## NiCoZr3 in C2/m
r2SCAN results
small-sphere absorption in water over the 400–700 nm range: 14 μm²/μm³
small-sphere absorption in water over the 700–1350 nm range: 3.7 μm²/μm³

## rhombohedral Ca3SiO5 in R3m, H interstitial defect (H_i)
HSE06 results
remark: The perfect crystal gains by a distortion that a defect or a carrier set off in another calculation, so it is probably unstable at 0 K, and these numbers are for the undistorted form
transition level ε(−1/+1) measured from the VBM: 3.21 eV
transition level ε(−1/+1) measured down from the CBM: 1.62 eV

## Np5US6 in C2/m
r2SCAN results
size of the spin moment per uranium atom with spin-orbit interaction included: 2.13 μ_B
size of the spin moment per neptunium atom with spin-orbit interaction included: 3.47 μ_B

## Ca4As2Te in Fd-3m
r²SCAN+rVV10 and r²SCAN results
average energy of the polar longitudinal-optic modes: 26 meV

## RuNa2Cl6 in R-3
HISS results
highest spin moment of any atom: 1.694 μ_B

## GeSiSe3 in C2/m
r²SCAN+rVV10 results
linear strain along a (%) per 1% increase in volume: 0.18
percent change in lattice parameter b per 1% change in volume: 0.07
% change in c per 1% change in cell volume: 0.75

## NiYO3 in R-3c
r²SCAN+U results
Y 4d PDOS at E_F (states/eV/Y atom): 0.011
Ni 3d PDOS at E_F (states/eV/Ni atom): 0.17
O 2p PDOS at E_F (states/eV/O atom): 0.12

## ZrInSb2 in Amm2, Ti substituting for Zr, 1 in 6
MS-PBEl results
remark: doubtful: it includes the strain energy of another functional's geometry
energy of substitution: 1.0 eV

## Co3Mg2O8 in P63mc
r²SCAN+U results
number of 3d electrons per cobalt atom in filled states: 6.9
DOS-weighted average of E − E_VBM over occupied Co 3d states: -3.11 eV
number of 2p electrons per oxygen atom in filled states: 5.0
DOS-weighted average of E − E_VBM over occupied O 2p states: -2.75 eV

## amorphous Zr–P (78 at.% Zr and 22 at.% P)
r2SCAN results
remark: a learned potential made the glass; this method failed its lab check
combined electronic and vibrational thermal conductivity at 600 K: 8.57 W/m·K

## UO2(O2)·4H2O in C2/c
r²SCAN+rVV10 shifted to the HSE06 gap results
refractive index at 589 nm normal to the bc plane: 1.62
refractive index n_b at 589 nm: 1.73
refractive index for 589 nm light polarised parallel to the c-axis: 1.76
experimental value: refractive index 1.712 (at 589 nm, greatest principal value), refractive index 1.68 (studtite, at 589 nm, greatest principal value)

## Mg2ZnP2 in P3m1, P vacancy, site 1a at 0 0 0.61
HSE06 results
remark: further charges may be stable
transition level ε(+2/+3) measured from the VBM: 0.08 eV
transition level ε(+2/+3) measured down from the CBM: 1.57 eV
transition level ε(+1/+2) measured from the VBM: 0.21 eV
transition level ε(+1/+2) measured down from the CBM: 1.44 eV
transition level ε(0/+1) measured from the VBM: 1.27 eV
transition level ε(0/+1) measured down from the CBM: 0.38 eV